First-principles data

Calculations on P-3m1 BaMg2Bi2(0001) on R3m InSe(0001) with r2SCAN+rVV10 yield a work of separation of 0.36 J/m² and a shortest distance across of 2.98 Å.